formula  symmetry  case  functional  remark  defect formation energy at mid-gap [eV]
monoclinic TiSi2O6  C2/c  H interstitial defect, in the growth regime where the defect forms most readily  r2SCAN with HSE06 band edges  further charges may be stable  0.20